First-principles data

Within MACE-MPA-0 (machine-learned potential), TaVGe2Si2 (C2/m) is found to have a cell volume of 176.4 Å³ and a number of atoms in the cell of 12.
HfPtSi (F-43m) was studied in PET-MAD-S 1.6+D3(BJ) (machine-learned potential), where its cell volume (12 atoms) equals 220.4 Å³.